Calculated properties

crystal, space group, system, method, calculated energy gap [eV], measured
Al1 Sb1, -, -, PBE0, 2.51, "band gap = 1.6 eV (zincblende, 0 K)"
Co1 Hf1 Ni1 Si6, No. 156, external pressure of 2.5 GPa, LDA, 0.00, -